Ir3TlS5 [C2/m, #12] | r2SCAN+rVV10 | net moment: 0.00 μB/formula unit
SnFeYLa2 [P4/mmm, #123] | r2SCAN meta-GGA | net moment: 0.00 μB/formula unit
NbZr6N8 [Fm-3m, #225] | GGA-PBEsol | net moment: 0.00 μB/formula unit
1T'-WTe2 [P21/m] | r2SCAN+rVV10 | net moment: 0.00 μB/formula unit